First-principles data

## C12H10MgO5S in C2/c, N on O's site, site 8f at 0.02 0.24 0.97
r2SCAN+rVV10 with HSE06 band edges results
(-1/0) CTL above the VBM: 1.62 eV
(-1/0) CTL below the CBM: 2.56 eV